Simulation summary

orthorhombic Tc₉Al₈Ge₁₀ (Pmm2) was studied in r2SCAN meta-GGA, where its cell volume V equals 764.6 Å³ and its number of atoms in the cell equals 54.

Within r2SCAN meta-GGA, tetragonal SiO₂ (silicon(IV) oxide) (P4̄m2) is found to have a cell volume V (Z = 5) of 306.6 Å³.